Simulation summary

triclinic La2W2O9, W 4f7/2 core electrons | HSE06 | core-electron binding energy (CEBE) measured from the VB top: 32.35 eV